DFT results

formula & symmetry & theory & result & lab value \\
\hline
Zr2HgN & P63/mmc, no. 194 & r²SCAN & density 9.53 g/cm³; energy relative to competing phases -35 meV atom⁻¹; E_coh 5.30 eV per atom; density of states at the Fermi level 0.34 per eV per atom & - \\
montroydite (HgO) & Pnma, no. 62 & r²SCAN & density 10.74 g/cm³; energy relative to competing phases -389 meV atom⁻¹; E_coh 2.05 eV per atom & density = 11.21 g/cm³ (montroydite, 298 K, X-ray density), cohesive energy = 2.0619 eV per atom (rhombic, 0 K) \\
Tl2Cu2HfS4 & C2/m, no. 12 & r²SCAN & density 7.37 g/cm³; energy relative to competing phases 5 meV atom⁻¹; E_coh 4.24 eV per atom & - \\
Ta2MoSn & Fm-3m, no. 225 & r²SCAN+rVV10 & density 13.46 g/cm³; E_coh 6.37 eV per atom; density of states at the Fermi level 0.77 per eV per atom & - \\
IrF5 & Cmc21 & r²SCAN & density 4.91 g/cm³; energy relative to competing phases 9 meV atom⁻¹; E_coh 3.52 eV per atom & - \\
Mn2Os & Cmcm, no. 63 & r²SCAN & density 11.96 g/cm³; E_coh 4.86 eV per atom; density of states at the Fermi level 0.67 per eV per atom & - \\
wurtzite InN & - & r²SCAN & density 6.83 g/cm³; energy relative to competing phases -70 meV atom⁻¹; density of states at the Fermi level 0.00 per eV per atom & density = 6.88 g/cm³ \\
YPt2Sn & P63/mmc, no. 194 & r²SCAN & density 12.31 g/cm³; energy relative to competing phases -44 meV atom⁻¹; E_coh 5.77 eV per atom; density of states at the Fermi level 0.44 per eV per atom & - \\
Ti3V2Ga3 & P63/mcm, no. 193 & r²SCAN & density 6.10 g/cm³; energy relative to competing phases -12 meV atom⁻¹; E_coh 4.44 eV per atom; density of states at the Fermi level 0.36 per eV per atom & - \\
Cs2ZnPb & Cmcm, no. 63 & r²SCAN+rVV10 & density 5.15 g/cm³; energy relative to competing phases -11 meV atom⁻¹; E_coh 1.81 eV per atom & - \\
BaInAl & P-6m2, no. 187 & r²SCAN & density 4.58 g/cm³; E_coh 3.11 eV per atom; density of states at the Fermi level 0.55 per eV per atom & - \\
AsCl2F & P21/m, no. 11 & r²SCAN+D4 & density 2.60 g/cm³; energy relative to competing phases 32 meV atom⁻¹ & - \\
RaGaAl & P-6m2, no. 187 & PBEsol & density 5.88 g/cm³; density of states at the Fermi level 0.68 per eV per atom & - \\
ordered Na0.75Li0.25GaTe2 & P-4, no. 81 & r²SCAN+rVV10 & density 4.40 g/cm³; energy relative to competing phases 31 meV atom⁻¹; E_coh 3.00 eV per atom & - \\
α-PbSnF4 & P4/nmm, no. 129 & r²SCAN & density 6.84 g/cm³; energy relative to competing phases 4 meV atom⁻¹; E_coh 4.09 eV per atom & density = 6.57 g/cm³ (tetragonal, X-ray density) \\
Li2CaSiO4 & I-42m, no. 121 & PBEsol & density 2.98 g/cm³ & - \\
Mn2NiGe2 & Pmma & r²SCAN & density 7.27 g/cm³; energy relative to competing phases 33 meV atom⁻¹; E_coh 3.99 eV per atom; density of states at the Fermi level 0.45 per eV per atom & - \\
TaH2 & P63mc, no. 186 & PBEsol & density 13.43 g/cm³; density of states at the Fermi level 0.21 per eV per atom & - \\
orthorhombic CoTe2 & - & PBE & density 7.90 g/cm³; energy relative to competing phases 23 meV atom⁻¹; E_coh 3.45 eV per atom; density of states at the Fermi level 0.82 per eV per atom & density = 8 g/cm³ (marcasite, from X-ray cell), cohesive energy = 3.1 eV per atom (marcasite, atomization enthalpy at 298 K, emf cell) \\
AgPbMgF7 & Pnma, no. 62 & r²SCAN & density 5.02 g/cm³; energy relative to competing phases 36 meV atom⁻¹; E_coh 3.79 eV per atom & - \\
BaAlSi5O2N7 & P1, no. 1 & r²SCAN & density 3.71 g/cm³; energy relative to competing phases 29 meV atom⁻¹; E_coh 6.01 eV per atom & - \\
LiBaBi & P63/mmc, no. 194 & r²SCAN & density 5.81 g/cm³; energy relative to competing phases -67 meV atom⁻¹; E_coh 3.00 eV per atom & - \\
Ba3CaTi4O12 & P4mm & r²SCAN & density 5.48 g/cm³; E_coh 6.44 eV per atom & - \\
AgScO2 & P63/mmc, no. 194 & r²SCAN & density 5.57 g/cm³; energy relative to competing phases -32 meV atom⁻¹; E_coh 5.64 eV per atom & - \\